At the r2SCAN+rVV10 level, orthorhombic La4IrTe3 in Cmmm, #65 shows a Drude plasma frequency of 2.24 eV, a vF,rms of 2.83 ×10⁵ m/s, a ρλ of 29.0 ×10⁻¹⁶ Ω m², a ħω_p,min of 1.90 eV, a maximum plasma frequency of 2.61 eV and a ρλ product along the best axis of 21.7 ×10⁻¹⁶ Ω m². According to DFT-r2SCAN, tetragonal BiHfSnO6 in P4_2nm, #102 has a Drude plasma frequency of 2.35 eV, a vF,rms of 3.78 ×10⁵ m/s, a ρλ of 33.9 ×10⁻¹⁶ Ω m², a ħω_p,min of 0.52 eV, a maximum plasma frequency of 2.85 eV and a ρλ product along the best axis of 23.0 ×10⁻¹⁶ Ω m².